Computed values

## orthorhombic Sc6Si2Bi (space group Immm, no. 71)
r²SCAN results
energy above hull: 85 meV/atom
cohesive energy: 4.59 eV/atom
states at Fermi level: 0.67 per eV per atom
unenhanced Sommerfeld coefficient: 14.31 mJ/(mol K²)
density: 4.57 g/cm³
formation energy with spin-orbit coupling: -0.603 eV/atom